Computed values

| Crystal | Symmetry | Functional | Molar heat capacity C_p at 300 K using a machine-learning force field [J/(mol K)] | lab value |
|---|---|---|---|---|
| zincblende MgSe | #216 | a learned potential, quasi-harmonic to first order, at constant pressure, on a structure that the potential relaxed and DFT didn't | 45.8 | MgSe (rock salt, Fm-3m): heat capacity 47.98 J/(mol K) (298 K) |